Y2Ni4ZnSn3 [P-4m2] / DFT (r2SCAN) / colour CIELAB (L*): 73 / colour CIELAB (a*): 10 / colour CIELAB (b*): 8 / colour CIELAB (C*): 13